According to r2SCAN meta-GGA, the (001) surface of MnNi2 (C2/m) has a work function of 4.63 eV.
According to r2SCAN meta-GGA, the (010) surface of TiGeSi (Cmcm) (terminated by Ge over Ti) has a work function of 4.16 eV.
According to DFT-LDA, the (11-20) surface of SrLaIr2Ga2 (P-3m1) (8.6-Å-thick slab) has a work function of 3.32 eV.
At the r2SCAN meta-GGA level, the (11-20) surface of YMgPd (P-62m) (ending in half a plane of Mg over 2 Y) shows a work function of 2.95 eV.
According to r2SCAN meta-GGA, the (101) surface of YCoC (P42/mmc) (ending in half a plane of Co over Y) has a work function of 2.96 eV.
At the r2SCAN meta-GGA level, the (100) surface of ThRh4B4 (P42/nmc) (terminated by ThRh2B2 over B) shows a work function of 3.31 eV.
At the r2SCAN meta-GGA level, the (100) surface of perovskite-type TmRh3B (terminated by TmRh over Rh2B) shows a work function of 3.99 eV.
According to r2SCAN meta-GGA, the (211) surface of filled skutterudite YFe4P12 (terminated by P over Fe (out of Fe2P2), P, P and P) has a work function of 4.75 eV.
According to HSE06 hybrid DFT, a (110) surface slab of Pd2Au8Ag (approximately 8 Å thick, indexed in the ordered unit cell, with Ni on the outermost Au sites) (remark: doubtful) has a work function of 4.75 eV.
At the r2SCAN meta-GGA level, the (0001) surface of TmCo3B2 (P6/mmm) (terminated by TmB2 over 3 Co) shows a work function of 3.26 eV.
At the r2SCAN meta-GGA level, the (130) surface of YCr4C4 (I4/m) (terminated by Cr over CrC) shows a work function of 3.69 eV.
At the r²SCAN+SOC level, the (11-20) surface of Ti2Mo3 (R-3m) (6.6-Å-thick slab) shows a work function of 4.66 eV.
At the HSE06 hybrid DFT level, a (001) surface slab of RuIr3Co (approximately 10 Å thick, indexed in the ordered unit cell, with Ni on the outermost Ir sites) (remark: doubtful) shows a work function of 4.46 eV.
According to r²SCAN+rVV10, the (001) surface of Sr2As (I4/mmm) (terminated by half a plane of Sr over As) has a work function of 2.80 eV.
At the r2SCAN meta-GGA level, the (001) surface of CaRu2GeC (Cmcm) (terminated by CaGe over Ru) shows a work function of 3.05 eV.
At the r2SCAN meta-GGA level, the (10-10) surface of Ho3Mn3Ga2Si (P-62m) (terminated by half a plane of Ho over Ho, Ga and Mn) shows a work function of 2.89 eV.